Q: What does DFT-r2SCAN give for ullmannite-type NiSbSe?
A: The phonon-limited resistivity at 300 K is 31.0 μΩ cm.

Q: What does HSE06+SOC give for mobile electrons in monoclinic Ca2WO5 in C2?
A: The Seebeck coefficient at 900 K (doping 1e+18 per cm³) is -781 μV/K, the Seebeck coefficient at 900 K (doping 1e+19 per cm³) is -582 μV/K, the Seebeck coefficient at 900 K (doping 1e+20 per cm³) is -384 μV/K and the Seebeck coefficient at 900 K (doping 1e+21 per cm³) is -190 μV/K.

Task: estimate the DFT-r2SCAN result for orthorhombic Y3Pd4As4 in Immm.
Answer: mean interband ε2 from 800 to 2500 nm 19

Q: What does DFT-r2SCAN give for tetragonal TiTa2Si2 in P4/mbm?
A: The quadrupole coupling size (Ta) is 318 MHz, the highest NQR line (Ta) is 67.4 MHz, the field gradient Vzz (Si) is 1.28 ×10²¹ V/m² and the field gradient's asymmetry (Si) is 0.27.

Q: What does DFT-r2SCAN give for orthorhombic TlNiPaS3 in Cmcm?
A: The distance to the next valence band is 0.00 eV.

Task: estimate the r2SCAN+rVV10 shifted to the HSE06 gap result for orthorhombic Cd(NO3)(OH)·H2O in Pbca.
Answer: refractive index at 589 nm (along a) 1.55, refractive index at 589 nm (along b) 1.69 and refractive index at 589 nm (along c) 1.76

Task: estimate the DFT-HSE06 result for rock-salt YN (+1.6% (110) biaxial strain, out-of-plane dimension fixed) (remark: without LO-TO splitting).
Answer: highest zone-center phonon frequency 199 cm-1

Q: What does r2SCAN+SOC give for mobile electrons in ordered inverse spinel MgIn2O4 in P4122?
A: The Seebeck coefficient at 600 K (doping 1e+18 per cm³) is -407 μV/K, the Seebeck coefficient at 600 K (doping 1e+19 per cm³) is -216 μV/K and the Seebeck coefficient at 600 K (doping 1e+20 per cm³) is -73 μV/K.

Q: What does DFT-r2SCAN give for tetragonal Sc2MgRh3 in P4/mmm?
A: The reflectance (450 nm) is 36 %, the reflectance (550 nm) is 50 %, the reflectance (633 nm) is 59 % and the reflectance (650 nm) is 60 %.

Task: estimate the r2SCAN+U shifted to the HSE06 gap result for monoclinic Ba2CaMnFe2F14 in C2/c.
Answer: refractive index at 589 nm (at 40° from a) 1.57, refractive index at 589 nm (at 38° from c) 1.63 and refractive index at 589 nm (along b) 1.63

Q: What does DFT-r2SCAN give for tetragonal BaLaZnRuO6 in I-4?
A: The electrons per atom (filled shells, Zn 3d) is 9.9, the band centre from the valence band top (filled shells, Zn 3d) is -5.03 eV, the electrons per atom (filled shells, Ru 4d) is 5.6, the band centre from the valence band top (filled shells, Ru 4d) is -4.06 eV, the electrons per atom (filled shells, O 2p) is 5.0 and the band centre from the valence band top (filled shells, O 2p) is -2.71 eV.

Q: What does r2SCAN+rVV10 give for BAs (111)B grown on ZnO (0001)A?
A: The work of separation is 3.64 J/m² and the shortest distance across is 1.41 Å.

Q: What does r2SCAN shifted to the HSE06 gap give for ZrNbO4 in Cmmm?
A: The theoretical onset above band gap is 0.25 eV, the onset of direct absorption at 10 per μm is 1.59 eV and the efficiency of an ideal solar cell 0.5 μm thick by direct absorption is 24.6 %.

Q: What does DFT-r2SCAN give for tetragonal Ag9Au2Sb in P4/mmm?
A: The states at the Fermi level per eV per atom of its element (Ag 4d) is 0.047, the states at the Fermi level per eV per atom of its element (Au 5d) is 0.075, the states at the Fermi level per eV per atom of its element (Sb 5s) is 0.047 and the states at the Fermi level per eV per atom of its element (Sb 5p) is 0.61.

Q: What does DFT-HSE06 give for Na4Co3PaO8 in C2/m?
A: The theoretical band gap with spin-orbit coupling is 2.23 eV.

Task: estimate the r2SCAN+rVV10 result for orthorhombic Pb3O2(CO3) in Pnma.
Answer: energy above hull 9 meV/atom, cohesive energy 4.89 eV/atom, density 8.30 g/cm³ and formation energy with spin-orbit coupling -1.332 eV/atom
Experiment gives it a formation enthalpy of -1142 kJ/mol (298 K).